Computed values

| Compound | Symmetry | Case | Method | Remark | Result |
|---|---|---|---|---|---|
| CsTlNpSe₃ | P2₁/m | - | r²SCAN+rVV10 | - | electron band mass 16.00 m0 |
| a-Ta₁₈.₅Si₉.₇Sr₃.₁O₆₈.₇ | - | - | r²SCAN with HSE06's shift | a learned potential made the glass | theoretical optical band gap (Tauc) 4.785 eV; refractive index at a wavelength of 633 nm 1.866 |
| Sc8C3O | R-3m | - | DFT-r2SCAN | - | n(Sc 3d) per atom summed over filled states 1.7; mean energy of the filled scandium 3d states measured from the Fermi level -1.94 eV; n(C 2p) per atom summed over filled states 3.5; mean energy of the filled carbon 2p states measured from the Fermi level -2.61 eV; n(O 2p) per atom summed over filled states 5.0; mean energy of the filled oxygen 2p states measured from the Fermi level -6.28 eV |
| IrPdGe2 | Pmn21 | - | DFT-r2SCAN | - | density of states at the Fermi energy including spin-orbit interaction 0.16 per eV per atom |
| HfVMo (0 1 3) surface | Imma | - | DFT-r2SCAN | - | WF 3.9 eV |
| Pd2SnGe | P21/m | 119Sn Mössbauer spectrum | DFT-r2SCAN | - | tin isomer shift referenced to SnO₂ or CaSnO₃ 1.96 mm/s; QS(Sn) 0.72 mm/s; Sn-site Vzz -8.43 ×10²¹ V/m²; EFG asymmetry (Sn) 0.45 |
| vanadyl phosphate (VO(PO₄)) | P4/n | substitutional Ti impurity at the vanadium site (Ti_V) | DFT-HSE06 | - | (+2/+1) level relative to the valence band maximum 0.53 eV; (+2/+1) level's depth below the conduction band minimum 2.58 eV; (+1/0) level relative to the valence band maximum 0.76 eV; (+1/0) level's depth below the conduction band minimum 2.34 eV; (0/-1) level relative to the valence band maximum 0.78 eV; (0/-1) level's depth below the conduction band minimum 2.32 eV |
| Ti5Ta5Ge6 | Amm2 | - | DFT-r2SCAN | - | density of states at the Fermi energy including spin-orbit interaction 0.67 per eV per atom |
| neptunium diarsenide (NpAs₂) | P4/nmm | - | DFT-r2SCAN | - | mass per unit volume 9.74 g/cm³ |
| Rb3Mn2Se4 | C2/c | - | r²SCAN+rVV10 | - | Mn-site Vzz 4.26 ×10²¹ V/m²; EFG asymmetry (Mn) 0.27; absolute value of the nuclear quadrupole coupling constant of manganese 34.0 MHz; position of the highest-frequency peak in the manganese NQR spectrum 10.1 MHz |
| Pb₃SnTe₄ | P4/mmm | holes | HSE06 + SOC | - | Seebeck coefficient α for a doping density of 1e+18/cm³ at 900 K -14 uV/K; Seebeck coefficient α for a doping density of 1e+19/cm³ at 900 K 51 uV/K; Seebeck coefficient α for a doping density of 1e+20/cm³ at 900 K 208 uV/K; Seebeck coefficient α for a doping density of 1e+21/cm³ at 900 K 103 uV/K |
| NiPt₂Ag₃Bi₆ | R-3 | - | mBEEF | - | atomic volume 23 Å^3/atom |
| amorphous Si44Ta40La16 oxynitride with 9% N | - | - | a learned potential | - | ρ_mass 5.128 g/cm³; atomic number density ρ0 67.258 atoms/nm³; mean cation co-ordination number 5.088 |
| Ca₂Ir | C2/m | - | DFT-r2SCAN | - | atomic volume 26 Å^3/atom |
| AlNb(PO4)2(SO4) | Cc | - | DFT-r2SCAN | - | Al-site Vzz 2.46 ×10²¹ V/m²; EFG asymmetry (Al) 0.07; absolute value of the nuclear quadrupole coupling constant of aluminum 8.72 MHz; position of the highest-frequency peak in the aluminum NQR spectrum 2.61 MHz; Nb-site Vzz -7.74 ×10²¹ V/m²; EFG asymmetry (Nb) 0.64 |
| La2PbTe | P4/mmm | - | r²SCAN+rVV10 | - | atomic volume 35 Å^3/atom |
| Sr₈Fe₃N₈ | C2/m | - | DFT-r2SCAN | the magnetic order is undecided | largest local moment 2.56 Bohr magnetons; μ_0M_s 0.00 T; magnitude of the spin polarisation of the Fermi-level density of states 0.00 %; ferromagnetic stabilization energy relative to the lowest competing magnetic order -5.3 meV per magnetic atom |
| Zn₃InGaO₆ | R3m | substitutional Mg impurity at the Ga site (MgGa) | r²SCAN with HSE06 band edges | further charges may be stable | emission bandwidth at 300 K for electron capture by a center of charge 0 0.60 eV |
| KNaMoO2F4 | P4/nmm | - | DFT-r2SCAN | - | electron DOS effective mass 14 m0; conduction-band effective DOS at 300 K 1.4e+21 per cm³; splitting between the lowest and second-lowest conduction bands 0.00 eV; effective mass of a hole (m*h) 7.1 m0; density of states effective mass of holes 11 m0; effective density of states for holes at T = 300 K 9.3e+20 per cm³ |
| AgAl₂ | Fm-3m | - | DFT-r2SCAN | - | ΔEf 0.0 eV atom⁻¹ |
| Al₂Ge₂O₇ | P2/m | - | DFT-HSE06 | - | HSE06 bulk modulus 215 GPa; modulus of rigidity from HSE06 117 GPa; E (HSE06) 298 GPa |
| wurtzite zinc telluride | P6₃mc | substitutional In impurity at the Zn site (InZn) | r²SCAN+rVV10 with HSE06 band edges | further charges may be stable | (+1/-1) level relative to the valence band maximum 1.69 eV; (+1/-1) level's depth below the conduction band minimum 0.65 eV |
| Sb4O5Cl2 | P21/c | - | DFT-r2SCAN | - | ε∞ (r2SCAN) 4.76 |
| TlAcF₄ | I4₁/amd | - | DFT-r2SCAN | - | electron DOS effective mass 1.9 m0; conduction-band effective DOS at 300 K 6.6e+19 per cm³; splitting between the lowest and second-lowest conduction bands 0.59 eV; effective mass of a hole (m*h) 5.0 m0; density of states effective mass of holes 11 m0; effective density of states for holes at T = 300 K 9.6e+20 per cm³ |